Simulation summary

[r2SCAN] CaGa3Ge (Cm, monoclinic): interband imaginary permittivity ε″ at 3 eV = 21, interband imaginary permittivity ε″ at 5 eV = 6.2
[HISS] cadmium cyanamide (R-3m, rhombohedral), +1.5% uniaxial strain along [11-20]: calculated E_gap = 4.23 eV
[r2SCAN] YMgIn (P63/mmc): worst-axis resistivity scaling figure of merit ρ0 × λ = 45.7 ×10⁻¹⁶ Ω m²
[r²SCAN+rVV10] glassy SiN0.449 (2.252 g/cc) (remark: a learned potential made the glass): elastic modulus (E) = 126 GPa, average coordination number = 3.59, mean bond length ⟨d⟩ = 2.075 angstrom, energy of formation = -0.354 eV atom⁻¹, pressure = -5.2 GPa
[r²SCAN+U] FeSc2VO6 (P1, triclinic): number of 2p electrons per oxygen atom in filled states = 5.0, VBM-referenced center of mass of the occupied O 2p partial DOS = -3.95 eV
[r2SCAN] VRu3Si2 (P4/nmm): shear modulus μ = 129 GPa, elastic modulus (E) = 335 GPa
[r2SCAN] NaNpW2O8 (I-4, tetragonal): E above hull = 11 meV atom⁻¹, crystal binding energy relative to isolated atoms = 6.34 eV atom⁻¹, mass per unit volume = 7.77 g/cm^3, formation energy per atom including spin-orbit coupling = -2.639 eV atom⁻¹
[r²SCAN+rVV10] La5BiAs4 (I4/mmm, tetragonal) (remark: metallic, and in good metals electrons carry most of the heat): Pugh's ductility index (B/G) = 1.63, P-wave velocity VP = 4.32 km/s, transverse sound velocity = 2.51 km/s, Debye sound velocity vD = 2.78 km/s, Debye characteristic temperature = 264 K, minimum lattice thermal conductivity = 0.53 W/(m K)
[AM05] Ga3Al3PAs5 (P1, triclinic), neutral vacant As site (VAs) (site 1 of 5), 24-atom cell, from the pure elements (remark: doubtful: it includes the strain energy of another functional's geometry): E_form = 3.19 eV
[r²SCAN+SOC] Bi2GeTe4 (R-3m, rhombohedral), n-type conduction (remark: The undoped crystal's own electrons and holes change the coefficient by 10 μV/K or more up to 10¹⁸ per cm³ at 300 K, up to 10¹⁹ at 600 K and up to 10²⁰ at 900 K, and the second set's often at heavier doping and lower temperature too. Those values, of which some even have their sign reversed, hang on the gap, and on giving electrons and holes the same relaxation time. r2SCAN usually makes a gap too narrow. HSE06 gives these bands a gap of 0.07 eV): thermopower at room temperature for a doping level of 1e+19 cm⁻³ = -125 μV K⁻¹, thermopower at room temperature for a doping level of 1e+20 cm⁻³ = -48 μV K⁻¹
[MS2] NaYbS2 (R-3m, rhombohedral): μ_spin(Yb) = 0.78 μ_B
[r2SCAN] Sr2AgGa4Sn3 (P-4m2, tetragonal): number of 4d electrons per silver atom in filled states = 9.8, DOS-weighted average of E − EF over occupied Ag 4d states = -5.09 eV, number of 4s electrons per gallium atom in filled states = 1.3, DOS-weighted average of E − EF over occupied Ga 4s states = -6.40 eV, number of 4p electrons per gallium atom in filled states = 2.3, DOS-weighted average of E − EF over occupied Ga 4p states = -3.41 eV
[r²SCAN+rVV10] CsNbSBr4 (C2, monoclinic): elastic tensor component C44 = 13.4 GPa, elastic tensor component C55 = 8.1 GPa, elastic tensor component C66 = 10.5 GPa, elastic tensor component C15 = 3.8 GPa, elastic tensor component C25 = 0.4 GPa, elastic tensor component C35 = -4.3 GPa
[r²SCAN+rVV10] MgAg(100) on a cadmium fluoride (111) substrate, lattice match 3 (remark: this method failed a lab check: work of separation): work of separation (WoS) = 1.85 J/m^2
[r²SCAN+rVV10] C10H12N2O5 (P21): number of 2p electrons per carbon atom in filled states = 2.5, VBM-referenced center of mass of the occupied C 2p partial DOS = -5.43 eV, number of 1s electrons per hydrogen atom in filled states = 0.6, VBM-referenced center of mass of the occupied H 1s partial DOS = -5.73 eV, number of 2p electrons per oxygen atom in filled states = 4.6, VBM-referenced center of mass of the occupied O 2p partial DOS = -3.57 eV
[PBE0] wurtzite AlN (P63mc), Be on Al's site next to Zr on Al's site: ε(1+/0) − Ev = 0.83 eV, ε(0/1-) − Ev = 5.40 eV